Computed values

Task: estimate the DFT-PBEsol result for Na<sub>3</sub>SbS<sub>4</sub> (P-43m, No. 215).
Answer: min. optical phonon freq. at Γ (imag. as negative) 53.15 cm-1

Q: What does r²SCAN with HSE06 band edges give for hydrogen in an interstitial position (H<sub>i</sub>) in half-Heusler SnCoTa (growth conditions most conducive to defect formation)?
A: The energy of formation for net charge +1 with the electron chemical potential at the VBM is 0.16 eV, the energy of formation for net charge 0 with the electron chemical potential at the VBM is 1.67 eV and the energy of formation for net charge -1 with the electron chemical potential at the VBM is 3.33 eV.